Calculated properties

Crystal  Space group  Functional  Remark  Result
gold cadmium tin selenide Au2CdSnSe4  I-42m  HISS  -  volume of the conventional unit cell (16 atoms) 435.5 Å³
lead tin cadmium selenide Pb3SnCd2Se6  P-3m1  MACE-MPA-0 (machine-learned potential)  -  unit cell volume 657.9 Å³; number of formula units Z 2
intermetallic Pd2Cu2InSn  I4mm  DFT-LDA  -  unit-cell volume 190.6 Å³; number of formula units Z 2
Cd1 Hg4 Se2 Te4 Zn1  C2  r²SCAN+rVV10  -  unit cell volume (24 atoms) 692.6 Å³
N3 O1 Ti4  Pm-3m  r2SCAN meta-GGA  -  cell volume (Z = 1) 76.08 Å³
Mo1 S1 Se3 V1  P3m1  DFT-LDA  doubtful  unit-cell volume (Z = 1) 109.7 Å³; volume per atom 18.28 Å³
Pd2PtAl2  C2  HSE06 hybrid DFT  -  conventional cell volume (20 atoms) 303.9 Å³; volume per atom 15.19 Å³
intermetallic Sn8Bi  I4/mmm  r2SCAN meta-GGA  -  unit cell volume 499.3 Å³; number of atoms in the cell 18
ordered Hf0.5Zr0.5O2  P2_1/c  DFT (PBEsol)  -  volume of the conventional unit cell 150.0 Å³; number of atoms in the cell 12
La4 S1 Sc4 Se1  C2/m  r²SCAN+rVV10  -  unit cell volume 552.1 Å³; number of formula units Z 2
nickel iron tantalum oxide Ni2FeTaO6  R3  r²SCAN+U  -  unit cell volume (hexagonal axes) 314.1 Å³; number of formula units Z 3; volume per atom 10.47 Å³
barium indium aluminum oxide BaInAlO4  I4mm  HSE06 hybrid DFT  -  unit cell volume 182.7 Å³; number of atoms in the cell 14
palladium nickel fluoride PdNiF6  R-3  SevenNet-l3i5 (machine-learned potential)  -  unit cell volume (hexagonal axes) 305.4 Å³; number of formula units Z 3; volume per atom 12.72 Å³
niobium hafnium vanadium oxide NbHfV2O8  C222  DFT (PBEsol)  -  volume of the conventional unit cell (Z = 2) 290.5 Å³; volume per atom 12.10 Å³
cobalt chloride CoCl2  Pa-3  DFT (PBE)  -  volume of the unit cell (12 atoms) 221.5 Å³
cesium manganese osmium oxide CsMnOsO6  P-31m  r2SCAN meta-GGA  -  cell volume (18 atoms) 300.3 Å³